DFT results

- sodium lithium protactinium telluride Na4LiPa3Te8 (R-3m): r2SCAN+rVV10 energy above hull 24 meV/atom, cohesive energy 4.04 eV/atom, states at Fermi level 0.46 per eV per atom, unenhanced Sommerfeld coefficient 17.4 mJ/(mol K²), density 6.01 g/cm³, formation energy with spin-orbit coupling -1.108 eV/atom
- nickel palladium sulfide NiPdS2 (P-4m2): r²SCAN energy above hull 42 meV/atom, cohesive energy 4.11 eV/atom, states at Fermi level 0.12 per eV per atom, unenhanced Sommerfeld coefficient 1.16 mJ/(mol K²), density 5.55 g/cm³
- Sr2Zn4GeSi3 (P-4m2): r²SCAN energy above hull 36 meV/atom, cohesive energy 3.08 eV/atom, states at Fermi level 0.18 per eV per atom, unenhanced Sommerfeld coefficient 4.2 mJ/(mol K²), density 5.09 g/cm³
- lanthanum copper indium germanide La2Cu4InGe3 (P-4m2): r²SCAN energy above hull 19 meV/atom, cohesive energy 4.29 eV/atom, states at Fermi level 0.36 per eV per atom, unenhanced Sommerfeld coefficient 8.4 mJ/(mol K²), density 7.63 g/cm³
- hafnium nickel silicide Hf2Ni12Si7 (P-3): r²SCAN energy above hull 28 meV/atom, cohesive energy 5.45 eV/atom, states at Fermi level 0.51 per eV per atom, unenhanced Sommerfeld coefficient 25.4 mJ/(mol K²), density 8.21 g/cm³, formation energy with spin-orbit coupling -0.626 eV/atom
- intermetallic BaSrAgIn (Amm2): r²SCAN energy above hull 75 meV/atom, cohesive energy 2.63 eV/atom, states at Fermi level 0.81 per eV per atom, unenhanced Sommerfeld coefficient 7.64 mJ/(mol K²), density 5.04 g/cm³
- intermetallic CaCuAl (P-62m): r²SCAN energy above hull 47 meV/atom, cohesive energy 3.44 eV/atom, states at Fermi level 0.47 per eV per atom, unenhanced Sommerfeld coefficient 3.33 mJ/(mol K²), density 3.66 g/cm³
- yttrium iridium boride YIr3B2 (P6/mmm): r²SCAN energy above hull 13 meV/atom, cohesive energy 7.07 eV/atom, states at Fermi level 0.30 per eV per atom, unenhanced Sommerfeld coefficient 4.26 mJ/(mol K²), density 14.23 g/cm³, formation energy with spin-orbit coupling -0.735 eV/atom